Calculated properties

Calculations on VSiGe (P3212) with SCAN yield a D(E) averaged from about 0.4 eV below to about 0.4 eV above EF of 0.471 states/eV per atom.
With DFT-r2SCAN, we obtain for Ta3TiV2C6 (P4mm, tetragonal) a D(E) averaged from about 0.4 eV below to about 0.4 eV above EF of 0.434 states/eV per atom.
Calculations on a neutral silicon vacancy (V_Si) (next to 7 Nb, 1 Pt and 1 Si) in Nb2PtSi2 (C2/m, monoclinic) (30-atom supercell) with DFT-r2SCAN yield a D(E) averaged from about 0.4 eV below to about 0.4 eV above EF of 0.446 states/eV per atom.
With DFT-PBEsol, we obtain for a neutral antimony vacancy (V_Sb) in Sc3C2Sb (P63/mmc, hexagonal) (36-atom supercell) (remark: doubtful: the average over energy may be far from the value at the Fermi level itself, and can even change the other way) a D(E) averaged from about 0.4 eV below to about 0.4 eV above EF of 0.511 states/eV per atom.
Calculations on VNi2Zn3 (P4/mmm) with DFT-r2SCAN yield a D(E) averaged from about 0.4 eV below to about 0.4 eV above EF of 0.586 states/eV per atom.
With DFT-HSE06, we obtain for MoSi5Sn6 (P3m1, trigonal) a D(E) averaged from about 0.4 eV below to about 0.4 eV above EF of 0.102 states/eV per atom, a spin polarisation of the electronic states near the Fermi level of 28.38 % and a highest spin moment of any atom of 2.185 Bohr magnetons.
With HLE17, we obtain for CoNiAl4O8 (F-43m, cubic) (remark: not the ground state) a D(E) averaged from about 0.4 eV below to about 0.4 eV above EF of 0.256 states/eV per atom, a spin polarisation of the electronic states near the Fermi level of -100 % and a highest spin moment of any atom of 2.623 Bohr magnetons.
Calculations on MoS3 (Imma) with revTPSS yield a D(E) averaged from about 0.4 eV below to about 0.4 eV above EF of 0.641 states/eV per atom.
With DFT-PBEsol, we obtain for MgHf3N (Cmcm, orthorhombic) a D(E) averaged from about 0.4 eV below to about 0.4 eV above EF of 0.598 states/eV per atom.
With r2SCAN+SOC, we obtain for Ti4ZnN3 (P63/mmc, hexagonal) a D(E) averaged from about 0.4 eV below to about 0.4 eV above EF of 0.450 states/eV per atom.
Calculations on W8NbMo (P-1) with DFT-HSE06 yield a D(E) averaged from about 0.4 eV below to about 0.4 eV above EF of 0.330 states/eV per atom and a frequency of the highest optical mode at Γ in the computed cell of 283.2 cm⁻¹.
With vdW-DF-cx, we obtain for Au substituting for V in orthorhombic CaVO3 (Pnma) (1 in 8) a D(E) averaged from about 0.4 eV below to about 0.4 eV above EF of 0.309 states/eV per atom.
Calculations on a neutral Pt-on-Si antisite (next to 2 Pt and 1 Si) in La3Pt2Si4 (C2/m) (27-atom cell) with DFT-HSE06 yield a D(E) averaged from about 0.4 eV below to about 0.4 eV above EF of 0.431 states/eV per atom.
Calculations on CaPtSi (P4/nmm, tetragonal) with optB88-vdW yield a D(E) averaged from about 0.4 eV below to about 0.4 eV above EF of 0.578 states/eV per atom.
With LAK, we obtain for a neutral nickel vacancy (V_Ni) (next to 8 Al and 6 Ni) in Ni3CuAl2 (P4/mmm, tetragonal) (24-atom supercell) (remark: doubtful: the average over energy may be far from the value at the Fermi level itself, and can even change the other way) a D(E) averaged from about 0.4 eV below to about 0.4 eV above EF of 0.446 states/eV per atom.
With DFT-PBEsol, we obtain for the neutral copper interstitial (Cu_i) in Sc2FeS4 (I41/amd, tetragonal) (28-atom supercell) a D(E) averaged from about 0.4 eV below to about 0.4 eV above EF of 0.376 states/eV per atom, a spin polarisation of the electronic states near the Fermi level of -93.57 %, a total magnetic moment per cell of 15 Bohr magnetons and a highest spin moment of any atom of 3.163 Bohr magnetons.
With r2SCAN+D3(BJ), we obtain for neutral sulfur on the platinum site (S_Pt) (site 3 of 5) in Pt5S5Se3Te2 (P3m1, trigonal) (45-atom supercell) a D(E) averaged from about 0.4 eV below to about 0.4 eV above EF of 0.257 states/eV per atom.
Calculations on neutral zinc on the selenium site (Zn_Se) (site 3 of 3) in Y6ZnSe5 (C2/m, monoclinic) (36-atom supercell) with HSE12s yield a D(E) averaged from about 0.4 eV below to about 0.4 eV above EF of 0.327 states/eV per atom.
Calculations on Cd substituting for Bi in LaNiBi (P63/mmc) (1 in 12) with DFT-PBEsol (remark: doubtful: the cells may differ in a second way, such as a distortion that only some of them made, so their differences needn't come from the stated change) yield a D(E) averaged from about 0.4 eV below to about 0.4 eV above EF of 0.620 states/eV per atom.
Calculations on Zr5Bi4 (P63/mcm, hexagonal) with rVV10 yield a D(E) averaged from about 0.4 eV below to about 0.4 eV above EF of 0.691 states/eV per atom.
With BEEF-vdW, we obtain for InCrFBr2 (P4/mmm, tetragonal) a D(E) averaged from about 0.4 eV below to about 0.4 eV above EF of 0.172 states/eV per atom, a spin polarisation of the electronic states near the Fermi level of 99.69 % and a highest spin moment of any atom of 3.700 Bohr magnetons.
Calculations on Zr2Nb3CrN6 (P3m1, trigonal) (magnetic moments reversed on every other (10-10) plane) with HSE03 yield a D(E) averaged from about 0.4 eV below to about 0.4 eV above EF of 0.319 states/eV per atom and a highest spin moment of any atom of 2.403 Bohr magnetons.
With DFT-PBEsol, we obtain for MnAu5In (P4/mmm, tetragonal) a D(E) averaged from about 0.4 eV below to about 0.4 eV above EF of 0.436 states/eV per atom, a spin polarisation of the electronic states near the Fermi level of -24.29 % and a highest spin moment of any atom of 4.113 Bohr magnetons.
Calculations on TaNbPt2Au8 (C2/m) (on the lattice of TaNbPt2Pd8) with DFT-PBEsol yield a D(E) averaged from about 0.4 eV below to about 0.4 eV above EF of 0.639 states/eV per atom.